DFT results

compound & symmetry & system & method & remark & 300 K emission peak width (FWHM) for capture of a VBM hole by the 0 charge state [eV] \\
\hline
ZnTaO3F & #2 & Cl-on-O substitution (ClO), site multiplicity 2, Wyckoff letter i, coordinates 0.21, 0.38, 0.9 & r²SCAN with HSE06 band edges & - & 0.61 \\
SrSi6N8 & Imm2 & N vacancy, site 4c at 0.21 0 0.56 & r²SCAN with HSE06 band edges & further charges may be stable & 0.62 \\